NaCuC<sub>2</sub> (space group P4/mmm, tetragonal) by GGA-PBEsol → lowest q = 0 optical phonon frequency ν<sub>opt</sub> (minus sign if imaginary) 90.59 1/cm
BaSr<sub>2</sub>HfSn<sub>2</sub>O<sub>9</sub> (space group P3m1, trigonal) by r²SCAN → lowest q = 0 optical phonon frequency ν<sub>opt</sub> (minus sign if imaginary) -100.4 1/cm
Ba<sub>2</sub>AuO<sub>2</sub>Br (space group R-3m, rhombohedral) by r²SCAN → lowest q = 0 optical phonon frequency ν<sub>opt</sub> (minus sign if imaginary) 42.72 1/cm, mean high-frequency relative permittivity 3.594, long-wavelength refractive index n<sub>∞</sub> averaged over polarisation directions 1.896, birefringence (n<sub>e</sub> − n<sub>o</sub>) 0.014
Ag2HgBr2I2 (space group P1), +0.75% biaxial strain in the (010) plane by GGA-PBEsol → lowest q = 0 optical phonon frequency ν<sub>opt</sub> (minus sign if imaginary) 25.66 1/cm
η-AuSn<sub>4</sub> (space group Ccce, orthorhombic), uniaxially strained by +0.8% along [001] by GGA-PBEsol → lowest q = 0 optical phonon frequency ν<sub>opt</sub> (minus sign if imaginary) 30.54 1/cm
HfTi2N2 (space group Immm), at 7.5 GPa by GGA-PBEsol → lowest q = 0 optical phonon frequency ν<sub>opt</sub> (minus sign if imaginary) 164.0 1/cm
CdLa2SiO6 (space group R-3) by MACE-MPA-0 (machine-learned potential) → lowest q = 0 optical phonon frequency ν<sub>opt</sub> (minus sign if imaginary) 93.42 1/cm
indium monobismuthide (space group P4/nmm, tetragonal), ε<sub>biax</sub> = +2.4% in the (001) plane, all other strains zero by HSE → lowest q = 0 optical phonon frequency ν<sub>opt</sub> (minus sign if imaginary) 38.65 1/cm